First-principles data

1. ScZr7 (P-6m2, hexagonal), spin-orbit: if heavy: r²SCAN logarithmic average phonon frequency ω_log in r2SCAN, including any spin-orbit correction 14.6 meV, intrinsic London penetration depth from r²SCAN, with any correction for spin-orbit coupling 67 nm, ξ0 (clean limit, r2SCAN + any SOC correction) 2027 nm, λ⟨ω²⟩ (r2SCAN, with any SOC correction) 102 meV²